Calculated properties

PET-OMAD-S (machine-learned potential) predicts that cubic Li2AgIn in F-43m, cubic has a lowest optical phonon frequency at Γ (imaginary shown as negative) of 125.5 cm⁻¹, an average linear CTE at room temperature of 23.78 ppm/K, a thermodynamic Grüneisen parameter γ_th at room temperature of 1.572, an isobaric heat capacity C_p at room temperature of 94.24 J/(mol K) and an entropy at 298.15 K of 133.40 J/(mol K). PET-OMAD-S (machine-learned potential) predicts that BaHgO2 in R-3m has a lowest optical phonon frequency at Γ (imaginary shown as negative) of 76.40 cm⁻¹, an average linear CTE at room temperature of 8.936 ppm/K, a CTE perpendicular to c at room temperature of 12.89 ppm/K, a linear thermal expansion coefficient parallel to the c axis at room temperature of 1.032 ppm/K, a thermodynamic Grüneisen parameter γ_th at room temperature of 0.780 and an isobaric heat capacity C_p at room temperature of 88.00 J/(mol K). PBEsol gives rhombohedral NaHF2 in R-3m, rhombohedral a lowest optical phonon frequency at Γ (imaginary shown as negative) of 154.8 cm⁻¹, an average linear CTE at room temperature of 29.77 ppm/K, a CTE perpendicular to c at room temperature of 42.53 ppm/K, a linear thermal expansion coefficient parallel to the c axis at room temperature of 4.249 ppm/K, a thermodynamic Grüneisen parameter γ_th at room temperature of 1.184 and an isobaric heat capacity C_p at room temperature of 70.56 J/(mol K). Experimentally, NaHF2 (R-3m) has a heat capacity of 75 J/(mol K) (298 K). PET-OMAD-S (machine-learned potential) predicts that tetragonal SrCd2Si2 in I4/mmm, tetragonal has a lowest optical phonon frequency at Γ (imaginary shown as negative) of 52.19 cm⁻¹, an average linear CTE at room temperature of 22.62 ppm/K, a thermodynamic Grüneisen parameter γ_th at room temperature of 2.263, an isobaric heat capacity C_p at room temperature of 123.00 J/(mol K) and an entropy at 298.15 K of 190.30 J/(mol K). PBEsol predicts that PbSb2O6-type SrSb2O6 in P-31m has a lowest optical phonon frequency at Γ (imaginary shown as negative) of 125.1 cm⁻¹, an average linear CTE at room temperature of 6.069 ppm/K, a thermodynamic Grüneisen parameter γ_th at room temperature of 0.746, an isobaric heat capacity C_p at room temperature of 169.29 J/(mol K) and an entropy at 298.15 K of 179.46 J/(mol K). PET-OMAD-S (machine-learned potential) gives cubic Ti4CN3 in Pm-3m, cubic a lowest optical phonon frequency at Γ (imaginary shown as negative) of 267.0 cm⁻¹, an average linear CTE at room temperature of 6.287 ppm/K, a thermodynamic Grüneisen parameter γ_th at room temperature of 1.692, an isobaric heat capacity C_p at room temperature of 143.04 J/(mol K) and an entropy at 298.15 K of 110.00 J/(mol K). PET-OMAD-S (machine-learned potential) predicts that PbSiGe2 in P-4m2 has a lowest optical phonon frequency at Γ (imaginary shown as negative) of 49.61 cm⁻¹, an average linear CTE at room temperature of 7.413 ppm/K, a thermodynamic Grüneisen parameter γ_th at room temperature of 0.816, an isobaric heat capacity C_p at room temperature of 93.24 J/(mol K) and an entropy at 298.15 K of 149.08 J/(mol K). PBEsol predicts that tetragonal HfTaNbC3 in I4mm, tetragonal has a lowest optical phonon frequency at Γ (imaginary shown as negative) of 143.2 cm⁻¹, an average linear CTE at room temperature of 5.890 ppm/K, a thermodynamic Grüneisen parameter γ_th at room temperature of 1.977, an isobaric heat capacity C_p at room temperature of 113.46 J/(mol K) and an entropy at 298.15 K of 120.12 J/(mol K).